Computed values

Formula  Symmetry  Method  Calculated E$_g$ [eV]
BiInMoO$_6$  P$\bar{3}$1c  r2SCAN meta-GGA  1.01